Calculated properties

Within r2SCAN meta-GGA, Ba3SrSn2RuO10 in Cmmm is found to have a unit cell volume of 978.5 Å³, a number of atoms in the cell of 68 and a volume per atom of 14.39 Å³.

Within HSE06 hybrid DFT, WNi3 in Pm-3m is found to have a unit cell volume (4 atoms) of 46.91 Å³.

Rb2LiSbI6 in Fm-3m was studied in DFT-LDA, where its cell volume V equals 1503 Å³, its number of formula units Z equals 4 and its volume per atom equals 37.58 Å³.

Within DFT (PBEsol), Zr5W4 in I4/mmm is found to have a unit cell volume of 340.0 Å³, a number of formula units Z of 2 and a volume per atom of 18.89 Å³.

Ba8RhPd2Pt in Cmmm was studied in r2SCAN meta-GGA, where its cell volume equals 1046 Å³, its number of formula units Z equals 2 and its volume per atom equals 43.57 Å³.

SrCu2O2 in I41/amd was studied in HSE06 hybrid DFT, where its volume of the conventional unit cell equals 296.0 Å³ and its number of formula units Z equals 4.

Ti3AlC in R-3m was studied in PET-OMat-S (machine-learned potential), where its unit cell volume (hexagonal axes, Z = 3) equals 218.9 Å³ and its volume per atom equals 14.59 Å³.

Within r2SCAN meta-GGA, hexagonal InN is found to have a cell volume V of 62.36 Å³ and a number of atoms in the cell of 4.

Within r2SCAN meta-GGA, WAl12 in Im-3 is found to have a conventional cell volume (26 atoms) of 428.5 Å³.

Zr6WSb2 in P-62m was studied in r2SCAN meta-GGA, where its unit cell volume (9 atoms) equals 199.4 Å³.

Y4AuAl3 in P4/mmm was studied in r2SCAN meta-GGA, where its volume of the conventional unit cell (8 atoms) equals 187.4 Å³ and its volume per atom equals 23.43 Å³.

ZnSiN2 in P21/c was studied in DFT (PBE), where its cell volume V (Z = 4) equals 178.1 Å³.